Computed values

B19 TiAu in Pmma, No. 51 (ε_biax = +1% in the (001) plane) was studied in EAM (force field), where its lowest optical phonon at the zone centre (negative if imaginary) equals 50.65 cm⁻¹. SiGe in Amm2, No. 38 was studied in GFN1-xTB (tight binding), where its lowest optical phonon at the zone centre (negative if imaginary) equals 60.95 cm⁻¹. Within HSE, PdAu2In4 in R-3m, No. 166 is found to have a lowest optical phonon at the zone centre (negative if imaginary) of 51.27 cm⁻¹. TaAu in P4/nmm, No. 129 (+1.2% axial strain in the [100] direction) was studied in HSE, where its lowest optical phonon at the zone centre (negative if imaginary) equals 46.44 cm⁻¹. Within PET-OMAD-S (machine-learned potential), La2PtZnSi2 in P-6m2 is found to have a lowest optical phonon at the zone centre (negative if imaginary) of -38.39 cm⁻¹. Within r²SCAN, Ti2AgAl3 in Cmmm, No. 65 (ε_biax = -1.5% in the (010) plane) is found to have a lowest optical phonon at the zone centre (negative if imaginary) of 120.5 cm⁻¹. CaCd2Zn2Te5 in R3m, No. 160 (+1.5% axial strain in the [0001] direction) was studied in GGA-PBEsol, where its lowest optical phonon at the zone centre (negative if imaginary) equals 10.72 cm⁻¹. Sr4AsBiO in I4mm, No. 107 (in the Sr4PBiO lattice) was studied in GGA-PBEsol, where its lowest optical phonon at the zone centre (negative if imaginary) equals 61.05 cm⁻¹. Within r²SCAN, ScIn2GaN4 in Pmm2, No. 25 is found to have a lowest optical phonon at the zone centre (negative if imaginary) of -125.0 cm⁻¹. Within CHGNet 0.3.0 (machine-learned potential), Ca2FeAgO6 in R-3 (on the lattice of Sr2FeAgO6) is found to have a lowest optical phonon at the zone centre (negative if imaginary) of 69.95 cm⁻¹. chalcopyrite CuAlS2 in I-42d, No. 122 was studied in GGA-PBEsol, where its lowest optical phonon at the zone centre (negative if imaginary) equals 80.85 cm⁻¹, its mean electronic relative permittivity equals 6.909, its long-wavelength refractive index (mean over directions) equals 2.628 and its birefringence (extraordinary less ordinary index) equals -0.015. As measured, it has a refractive index of 2.4 (chalcopyrite). Within GGA-PBEsol, Li2MgZnH6 in R3, No. 146 (at a pressure of 6 GPa) is found to have a lowest optical phonon at the zone centre (negative if imaginary) of 152.2 cm⁻¹, a mean electronic relative permittivity of 5.288, a long-wavelength refractive index (mean over directions) of 2.300 and a birefringence (extraordinary less ordinary index) of 0.036. CrAu4Mg3 in I4/mmm, No. 139 was studied in SevenNet-l3i5 (machine-learned potential) (remark: not the ground state; doubtful: it relaxed to a cell whose proportions differ from the given one's by over 8%), where its lowest optical phonon at the zone centre (negative if imaginary) equals 37.24 cm⁻¹. Within HSE, Cd2MnS3 in P63mc, No. 186 (in the Cd2ZnS3 lattice) is found to have a lowest optical phonon at the zone centre (negative if imaginary) of 25.76 cm⁻¹. Within r²SCAN, In3AlN3P in P3m1, No. 156 is found to have a lowest optical phonon at the zone centre (negative if imaginary) of 41.69 cm⁻¹. MoAl in Pmma was studied in HSE, where its lowest optical phonon at the zone centre (negative if imaginary) equals -38.39 cm⁻¹. Within PET-OMat-S (machine-learned potential), SrRhNiGa2 in I-4m2, No. 119 is found to have a lowest optical phonon at the zone centre (negative if imaginary) of 104.3 cm⁻¹. Within GGA-PBEsol, Mo2N in R-3m, No. 166 (at a pressure of 8 GPa) is found to have a lowest optical phonon at the zone centre (negative if imaginary) of 147.7 cm⁻¹. TiNbZn2 in P4/mmm (+2% uniaxial strain along [100]) was studied in HSE, where its lowest optical phonon at the zone centre (negative if imaginary) equals 156.1 cm⁻¹. La4S2TeSeH4 in C2/m, No. 12 was studied in r²SCAN, where its lowest optical phonon at the zone centre (negative if imaginary) equals 81.98 cm⁻¹, its mean electronic relative permittivity equals 7.321 and its long-wavelength refractive index (mean over directions) equals 2.706. BaSrSi in F-43m, No. 216 was studied in PET-OMAD-S (machine-learned potential), where its lowest optical phonon at the zone centre (negative if imaginary) equals 105.1 cm⁻¹. Within MACE-MPA-0+D3(BJ) (machine-learned potential), Ca3BPO3 in P63/mmc, No. 194 is found to have a lowest optical phonon at the zone centre (negative if imaginary) of 72.85 cm⁻¹. Ba2AlTaO6 in Fm-3m, No. 225 (at a pressure of 4 GPa) was studied in LDA, where its lowest optical phonon at the zone centre (negative if imaginary) equals 145.6 cm⁻¹, its mean electronic relative permittivity equals 4.713, its long-wavelength refractive index (mean over directions) equals 2.171 and its birefringence (extraordinary less ordinary index) equals 0.000. Within GGA-PBEsol, IrPtAl2 in Pmmm, No. 47 is found to have a lowest optical phonon at the zone centre (negative if imaginary) of 82.55 cm⁻¹. TaCoGe in P4/nmm, No. 129 (+0.75% axial strain in the [001] direction) was studied in GGA-PBEsol, where its lowest optical phonon at the zone centre (negative if imaginary) equals 93.02 cm⁻¹. CsInW2O8 in P-3m1, No. 164 (ε_biax = -1% in the (10-10) plane) was studied in r²SCAN, where its lowest optical phonon at the zone centre (negative if imaginary) equals -40.95 cm⁻¹, its mean electronic relative permittivity equals 2.719 and its long-wavelength refractive index (mean over directions) equals 1.649. Ba2Y2O5 in C2/m, No. 12 (ε = -4.5% along [100], all other strain components zero) was studied in r²SCAN, where its lowest optical phonon at the zone centre (negative if imaginary) equals 93.05 cm⁻¹, its mean electronic relative permittivity equals 3.979 and its long-wavelength refractive index (mean over directions) equals 1.995. MnRh2Al3 in P4/mmm (+1.5% biaxial strain in the (001) plane) was studied in r²SCAN, where its lowest optical phonon at the zone centre (negative if imaginary) equals 115.6 cm⁻¹. SrPdF6 in Fm-3m was studied in SevenNet-l3i5 (machine-learned potential), where its lowest optical phonon at the zone centre (negative if imaginary) equals -71.19 cm⁻¹. Within rigid-ion Morse (force field), MgAl2TiO6 in R3, No. 146 (-2.4% axial strain in the [0001] direction) is found to have a lowest optical phonon at the zone centre (negative if imaginary) of 237.5 cm⁻¹. Ta2O5 in Cmmm, No. 65 (at a pressure of 9 GPa) was studied in SevenNet-0 (machine-learned potential), where its lowest optical phonon at the zone centre (negative if imaginary) equals 24.32 cm⁻¹. Within r²SCAN, SrAgGaGe2 in I-4m2, No. 119 is found to have a lowest optical phonon at the zone centre (negative if imaginary) of -53.13 cm⁻¹.